r²SCAN+rVV10 run on PdRb2Cs2Te2Cl2(110) slab (Cmmm), alternate slab termination finished: E_surf = 0.3 J m-2